| compound | space group | functional | result |
|---|---|---|---|
| Zr3Pd2Si4 | C2/m | r2SCAN | unit-cell volume 299.5 Å³; number of formula units Z 2 |
| Cu2GaO4 | I41/amd | r2SCAN | unit cell volume 282.0 Å³; number of atoms in the cell 28 |
| magnesium manganese bismuth telluride (Mg<sub>10</sub>MnBi<sub>6</sub>Te<sub>2</sub>) | Pm | r²SCAN+rVV10 | unit cell volume 1081 Å³; number of atoms in the cell 38 |
| InB4N2P3 | R3m | r²SCAN+rVV10 | volume of the conventional unit cell (hexagonal axes) 335.5 Å³; number of atoms in the cell 30 |
| BaTiO<sub>3</sub> (barium titanium oxide) | C222<sub>1</sub> | PBEsol | conventional cell volume 781.3 Å³; number of atoms in the cell 60; volume per atom 13.02 Å³ |
| LaScTa2O8 | P2 | r2SCAN | volume of the unit cell (Z = 1) 154.2 Å³ |
| In<sub>3</sub>Ga<sub>3</sub>S<sub>3</sub>TeSe<sub>2</sub> | P31m | LDA | unit-cell volume 303.2 Å³; number of atoms in the cell 12 |
| lanthanum cobalt hydride (LaCoH<sub>6</sub>) | R-3m | PBEsol | conventional cell volume (hexagonal axes) 192.8 Å³; number of formula units Z 3 |
| Ag2TiF6 | P-31m | PET-MAD-S 1.6+D3(BJ) (machine-learned potential) | volume of the conventional unit cell 127.7 Å³; number of atoms in the cell 9; volume per atom 14.18 Å³ |
| scandium rhodium selenide (ScRhSe) | F-43m | optB88-vdW | volume of the unit cell (Z = 4) 230.1 Å³ |
| lutetium indium gallium oxide (LuIn<sub>2</sub>GaO<sub>6</sub>) | P-6m2 | rVV10 | volume of the unit cell (Z = 1) 133.7 Å³ |
| scandium gallium oxide (ScGaO<sub>3</sub>) | C2/m | PBEsol | unit cell volume 234.4 Å³; number of formula units Z 4; volume per atom 11.72 Å³ |
| lutetium gold bismuth antimonide (Lu<sub>3</sub>Au<sub>3</sub>Bi<sub>2</sub>Sb<sub>2</sub>) | I2<sub>1</sub>3 | r²SCAN+rVV10 | volume of the unit cell 955.2 Å³; number of formula units Z 4; volume per atom 23.88 Å³ |
| Ag<sub>4</sub>MnCoAl<sub>2</sub>S<sub>8</sub> | C2 | MACE-MPA-0 (machine-learned potential) | conventional cell volume (32 atoms) 686.3 Å³; volume per atom 21.45 Å³ |
| Ti-Au compound Ti<sub>2</sub>Au<sub>3</sub> | P4/nmm | r2SCAN | conventional cell volume (Z = 2) 168.5 Å³; volume per atom 16.85 Å³ |
| CsHBr2 | I4/mcm | SG4 | conventional cell volume 558.3 Å³; number of formula units Z 4 |
| Mg-Nb-Pt-Bi compound Mg<sub>2</sub>NbPt<sub>3</sub>Bi<sub>3</sub> | Cc | r2SCAN | volume of the conventional unit cell (36 atoms) 800.6 Å³ |
| zirconium vanadium indium carbide (Zr<sub>3</sub>VIn<sub>2</sub>C<sub>2</sub>) | P3m1 | r²SCAN+SOC | unit cell volume 137.0 Å³; number of formula units Z 1; volume per atom 17.13 Å³ |
| Ti-Pd-Cu-Al compound Ti<sub>2</sub>PdCu<sub>3</sub>Al<sub>2</sub> | P-4m2 | r2SCAN | unit cell volume (8 atoms) 110.5 Å³ |
| Co-Ni-Al compound CoNiAl<sub>2</sub> | P4/mmm | PBE | cell volume (4 atoms) 47.59 Å³ |
| La-Co-Pb compound La<sub>6</sub>CoPb<sub>2</sub> | Fm-3m | r2SCAN | unit cell volume (Z = 4) 1140 Å³ |
| FeB-type TiSi | Pnma | r2SCAN | unit cell volume 117.9 Å³; number of formula units Z 4 |
| W2IrPt | Pmmm | LDA | unit cell volume 58.34 Å³; number of formula units Z 1 |
| La3ErO6 | R-3 | r2SCAN | volume of the conventional unit cell (hexagonal axes, Z = 6) 1039 Å³ |